InRuO4 (No. 13) (gap: own, wavelength: 365, period: 100, width: 30, height: 150) was studied in r2SCAN, with independent particles, where its film's refractive index n at 365 nm equals 2.39 and its film's extinction coefficient k at 365 nm equals 1.21.